When Sr-site La (La_Sr) in PbFCl-type SrClF (defect formation energy minimized over growth conditions) is calculated with r²SCAN with HSE06 band edges, the defect formation energy with E_F halfway between the VBM and CBM is -1.96 eV. When tetragonal ordered Cs0.5Rb0.5Po2 (space group No. 123) is calculated with r²SCAN+rVV10, the volume per atom is 45.4 A^3/atom. When hexagonal NbCu2Al (space group No. 194) is calculated with SevenNet-0 (machine-learned potential), the softest optical mode frequency at q = 0 (negative if unstable) is 94.93 1/cm. We ran HSE06 + SOC on orthorhombic Rb3Au7 (space group No. 65) and found that its intrinsic a-axis thermopower at 300 K is -5 μV/K, its intrinsic a-axis thermopower at 600 K is -12 μV/K, its intrinsic a-axis thermopower at 900 K is -17 μV/K, its thermopower S (undoped, b direction, 300 K) is 7 μV/K, its thermopower S (undoped, b direction, 600 K) is 16 μV/K and its thermopower S (undoped, b direction, 900 K) is 25 μV/K.